Calculated properties

CuGa2V [P4/mmm, #123] by r²SCAN -> net magnetic moment 0.00 μB per formula unit
ClNO2Rb2 [Amm2, #38] by r²SCAN+rVV10 -> net magnetic moment 0.00 μB per formula unit
Ag2O4Te [Cmmm, #65] by r²SCAN -> net magnetic moment 0.00 μB/formula unit
LuO4Ta [P4/nbm, #125] by r²SCAN -> total magnetic moment per formula unit 0.00 μB
Co4NbTa [R-3m, #166] by LDA -> magnetic moment 0.00 μB/formula unit
Sb14Te13Se8 [R-3] by r²SCAN+rVV10 -> total magnetic moment per formula unit 0.00 μB
HfTaP [Pnma] by r²SCAN -> magnetic moment 0.00 μB per formula unit
La3MgO [Pm-3m, #221] by r²SCAN -> magnetic moment 0.00 μB per formula unit
Co3In2 [R-3m, #166] by GGA-PBE -> total magnetic moment 3.73 μB per formula unit
FeMn3N [Cmmm, #65] by r²SCAN -> total spin moment per formula unit 0.00 μB
Ir4Mg2RhY2Zn3 [Pm, #6] by r²SCAN -> total magnetic moment per formula unit 0.00 μB
Co8Ni4Pd3Pt [P3m1, #156] by GGA-PBEsol (remark: another spin order may be lower) -> net moment per formula unit 17.26 μB